formula & space group & case & functional & remark & 300 K Seebeck coefficient when doped to 1e+18 carriers per cubic centimeter [uV/K] & 300 K Seebeck coefficient when doped to 1e+19 carriers per cubic centimeter [uV/K] & 300 K Seebeck coefficient when doped to 1e+20 carriers per cubic centimeter [uV/K] \\
\hline
TlSe-type In$_{0.5}$Ga$_{0.5}$Se & I4/mcm & mobile electrons & r2SCAN+SOC & The undoped crystal's own electrons and holes change the coefficient by 10 μV/K or more up to 10¹⁹ per cm³ at 300 K, up to 10²⁰ at 600 K and up to 10²⁰ at 900 K, and the second set's often at heavier doping and lower temperature too. Those values, of which some even have their sign reversed, hang on the overlap, and on giving electrons and holes the same relaxation time. r2SCAN can close a real gap. HSE06 gives these bands a gap of 0.10 eV & 29 & 12 & -56 \\